Simulation summary

When rhombohedral perovskite HgTiO3 (No. 167) is calculated with r²SCAN + SOC, the undoped Seebeck coefficient (900 K) is -645 μV/K.

We ran r²SCAN + SOC on CuTaO3 (Pnma) (remark: The undoped crystal's own electrons and holes change the coefficient by 10 μV/K or more up to 10¹⁸ per cm³ at 600 K and up to 10²⁰ at 900 K, and the second set's often at heavier doping and lower temperature too. Those values, of which some even have their sign reversed, hang on the gap, and on giving electrons and holes the same relaxation time. r2SCAN usually makes a gap too narrow. HSE06 gives these bands a gap of 2.03 eV; The holes are so heavy that they may hop rather than move in bands, which the calculation assumes) and found that its undoped Seebeck coefficient (600 K) is -749 μV/K and its undoped Seebeck coefficient (900 K) is -549 μV/K.

When D022 TaAl3 (No. 139) is calculated with HSE06 + SOC, the undoped Seebeck coefficient (a, 300 K) is -5 μV/K, the undoped Seebeck coefficient (a, 600 K) is 6 μV/K, the undoped Seebeck coefficient (a, 900 K) is 13 μV/K, the undoped Seebeck coefficient (c, 300 K) is -53 μV/K, the undoped Seebeck coefficient (c, 600 K) is -41 μV/K and the undoped Seebeck coefficient (c, 900 K) is -32 μV/K.

When 4H-ZnSe (P63mc) is calculated with r²SCAN + SOC, the undoped Seebeck coefficient (a, 900 K) is -733 μV/K and the undoped Seebeck coefficient (c, 900 K) is -778 μV/K.